First-principles data

With MACE-MPA-0+D3(BJ) (machine-learned potential), we obtain for SnGe3O7 (space group C2) a unit cell volume (Z = 2) of 271.8 Å³.